Simulation summary

Crystal & Space group & System & Functional & Remark & Result \\
\hline
Cd$_{4}$HgSeTe$_{4}$ & Imm2 & (100) facet, thickness t = 9.1 Å & TASK & - & surface electron affinity 3.43 eV \\
La$_{3}$Si$_{2}$ & P4/mbm & - & DFT (r2SCAN) & - & states at the Fermi level 0.80 per eV per atom \\
Zr2IrCo3Si4 & P-4m2 & - & DFT (r2SCAN) & - & density 7.953 g/cm³; mean distance to the nearest neighbour 2.375 Å; lattice constant a 3.867 Å; lattice constant c 9.269 Å; mean distance from the Co site to its first shell of neighbours 2.262 Å \\
Ce$_{3}$TaO$_{6}$Br$_{3}$ & P6$_{3}$/m & - & hybrid DFT (HSE06) & - & sizes of the largest moments within atomic spheres (Ce) 0.65 μB \\
weberite Na$_{2}$NiCrF$_{7}$ & - & (001) biaxial strain, ε = -1.5% & DFT (PBEsol) & - & net moment 0.45 μB/atom \\
Pt$_{2}$Cu$_{13}$ & P$\bar{1}$ & (010) facet, thickness t = 10.7 Å & SG4 & - & density of states within about 0.2 eV of the Fermi level 0.386 states/eV per atom \\
Mn12Fe17 & I-43m & - & DFT (r2SCAN) & - & energy of formation 0.18 eV/atom \\
PtNi$_{3}$Al$_{6}$ & P3m1 & (11$\bar{2}$0) facet, thickness t = 6.1 Å & hybrid DFT (HSE06) & doubtful & density of states within about 0.2 eV of the Fermi level 0.371 states/eV per atom \\